{"compound": "YMg14Ni", "space_group": "Amm2", "method": "r²SCAN", "400–700 nm absorption cross section per volume of a sphere in water in the small-particle limit [μm²/μm³]": 9.8, "700–1350 nm absorption cross section per volume of a sphere in water in the small-particle limit [μm²/μm³]": 2.0}
{"compound": "BaCo2Ga2", "space_group": "Fddd", "method": "r²SCAN", "remark": "The state that began with all its spins parallel has lost its moments, and lies 53 meV per spin above this order in r2SCAN, which is far less than parallel spins do in the model. So its spins don't follow the model, and none of these values can be relied on", "mean combined spin moment of each Co atom and the polarization it induces [μB]": 0.76}
{"compound": "P6/mmm ZrB2(0001) on P63/mmc Ru(0001)", "method": "r²SCAN+rVV10", "work of separation W_sep [J/m^2]": 5.73, "closest atomic contact across the interface [Å]": 2.25, "contact potential difference [eV]": 1.05}
{"compound": "MnMoTeO6", "space_group": "P21212", "system": "(001) surface, ending in 2 O over Mo", "method": "r²SCAN+U+rVV10", "site-projected magnetic moment of the outermost Mn atoms [μB]": 4.20}
{"compound": "AuCu2Pt2", "space_group": "Cmmm", "method": "r²SCAN", "mean Bader charge on platinum atoms [e]": -0.23, "mean Bader charge on copper atoms [e]": 0.38, "mean Bader charge on gold atoms [e]": -0.30}
{"compound": "Ba2FeInO5", "space_group": "Cmc2_1", "method": "r²SCAN+U", "convex hull distance ΔE_hull [meV per atom]": 89, "mass density [g cm⁻³]": 6.08}
{"compound": "Nb2Sn3Te10", "space_group": "C2/m", "method": "optB88-vdW", "calculated Eg [eV]": 0.00}
{"compound": "BiH2NpO6", "space_group": "P-1", "method": "r²SCAN shifted to the HSE06 gap+SOC", "calculated excess of the optical onset over the energy gap [eV]": 0.09, "E_onset (direct absorption, α = 10/μm) [eV]": 3.14, "optical absorption coefficient for vertical transitions at a wavelength of 589 nm [per μm]": 0.00, "theoretical maximum power conversion efficiency of a 0.5 μm thick solar cell from direct absorption [%]": 14.3}
{"compound": "Rb2Sb2Se6U", "space_group": "C2/m", "method": "HSE06", "calculated smallest direct gap [eV]": 2.00}
{"compound": "C22H24Eu2O16", "space_group": "P-1", "method": "r²SCAN+rVV10", "Eu local moment [μB]": 5.95}
{"compound": "As2BaGeO8", "space_group": "C2/m", "system": "at 600 K", "method": "r²SCAN", "3rd-order/2nd-order force ratio in percent for thermal displacements with classical statistics": 20, "100 × τ_4ph⁻¹/τ_total⁻¹ for heat-carrying modes": 24, "percentage contribution of tunneling to thermal conductivity": 30}
{"compound": "double perovskite BiO6Sr2Y", "method": "HSE06", "calculated smallest direct gap [eV]": 4.03, "bandgap calculated with spin–orbit coupling (SOC) [eV]": 3.85, "calculated direct gap Eg,dir with spin-orbit coupling included [eV]": 4.07}